DFT results

Pd3Te2 in Cmcm was studied in HSE06 hybrid DFT, where its calculated Eg equals 0.0 eV.
Within r2SCAN meta-GGA, orthorhombic ZnCu3Sr3 in Cmcm is found to have an average Bader charge of Sr of 1.21 e, an average Bader charge of Cu of -1.00 e and an average Bader charge of Zn of -0.63 e.
LaPtAu11 in C2/m was studied in r2SCAN meta-GGA, where its unscreened plasma energy of the conduction electrons equals 4.45 eV, its smallest principal value of unscreened ħω_p equals 3.22 eV, its −ε′/ε″ (633 nm) equals 0.38, its solar absorptance at zero transmittance equals 36 %, its T_vis of a 10 nm film equals 27 % and its hyperbolic spectral bandwidth Δ(ħω) equals 0.00 eV.
Within DFT (PBEsol), trigonal Hg3Mg3S4Se2 in P3m1 is found to have a B0 of 54 GPa.
ScNbIr2Bi2 in Pmn21 was studied in r2SCAN meta-GGA, where its Sc-projected ⟨ωph⟩ equals 216 cm^-1, its Nb-projected ⟨ωph⟩ equals 188 cm^-1, its Ir-projected ⟨ωph⟩ equals 126 cm^-1 and its Bi-projected ⟨ωph⟩ equals 116 cm^-1.
monoclinic CrMgSiO5 in C2/c was studied in r2SCAN+U, where its shortest Si–O bond length equals 1.62 Å, its shortest Cr–O bond length equals 1.84 Å and its shortest Mg–O bond length equals 2.04 Å.
A vacant S site in monoclinic Pd2BaS4 in P2_1/m (Wyckoff 2e, x = 0.8, y = 0.25, z = 0.51) was studied in r2SCAN with HSE06 band edges, where its charge-state transition level (+/0) referenced to the VBM equals 0.55 eV and its charge-state transition level (+/0) under the CBM equals 1.24 eV.
CaH4O2Br2 in C2/m was studied in r2SCAN meta-GGA, where its softest optical mode frequency at q = 0 (negative if unstable) equals 29.50 cm^-1, its ε∞ (isotropic average) equals 2.358 and its direction-averaged n(0) equals 1.536.
monoclinic Al2CuNi2 in C2/c was studied in r2SCAN meta-GGA, where its average Bader charge of Ni equals -1.35 e, its average Bader charge of Cu equals -0.80 e and its average Bader charge of Al equals 1.75 e.
PbGe2Te3 in Cm (+2% biaxial strain in the (001) plane, other dimensions held) was studied in r2SCAN meta-GGA, where its softest optical mode frequency at q = 0 (negative if unstable) equals 46.56 cm^-1.
trigonal FeNb2 in P-3m1 (lattice parameters set to Nb2Ru values) was studied in HSE06 hybrid DFT (remark: doubtful), where its softest optical mode frequency at q = 0 (negative if unstable) equals 116.3 cm^-1.
Within DD-RSH-CAM, C incorporated on the O sublattice in triclinic Te2O3F2 in P-1 (on the 2i (0.01, 0.87, 0.7) site) (remark: further charges may be stable) is found to have a charge-state transition level (4+/3+) referenced to the VBM of 2.28 eV, a charge-state transition level (4+/3+) under the CBM of 3.56 eV, a charge-state transition level (3+/2+) referenced to the VBM of 2.36 eV, a charge-state transition level (3+/2+) under the CBM of 3.48 eV, a charge-state transition level (2+/+) referenced to the VBM of 3.40 eV and a charge-state transition level (2+/+) under the CBM of 2.43 eV.